First-principles data

CeCd(PO4)2 [I-4m2]
functional: r²SCAN
CB1–CB2 separation: 0.00 eV
hole effective mass: 3.7 m_0
density of states effective mass of holes: 5.6 m_0
effective density of states in the valence band at 300 K: 3.4e+20 per cm³
splitting of the top two valence bands: 0.08 eV